Simulation summary

titanium dioxide-II (Pbcn, #60) | GGA-PBE | unit-cell volume 125.7 Å³ | number of atoms in the cell 12 | volume per atom 10.48 Å³
Ti3Ir2NiZn3 (P-62m, #189) | r2SCAN meta-GGA | volume of the unit cell 129.4 Å³ | number of atoms in the cell 9 | volume per atom 14.38 Å³